First-principles data

Within DFT-r2SCAN, monoclinic Au2Ca2La (#11) is found to have a Bader partial charge averaged over Ca sites of 1.32 e, a Bader partial charge averaged over La sites of 1.25 e and a Bader partial charge averaged over Au sites of -1.95 e.

triclinic Br4H2Mn (#2) was studied in r2SCAN+U+rVV10, where its Bader partial charge averaged over Mn sites equals 1.36 e, its Bader partial charge averaged over H sites equals 0.23 e and its Bader partial charge averaged over Br sites equals -0.45 e.

cubic CuMgNiTi (#216) was studied in DFT-r2SCAN, where its Bader partial charge averaged over Mg sites equals 1.57 e, its Bader partial charge averaged over Ti sites equals 1.29 e, its Bader partial charge averaged over Ni sites equals -1.56 e and its Bader partial charge averaged over Cu sites equals -1.30 e.

Cu2FeGeS4 (I-42m) was studied in DFT-r2SCAN, where its Bader partial charge averaged over Cu sites equals 0.55 e, its Bader partial charge averaged over Fe sites equals 1.05 e, its Bader partial charge averaged over Ge sites equals 1.32 e and its Bader partial charge averaged over S sites equals -0.87 e.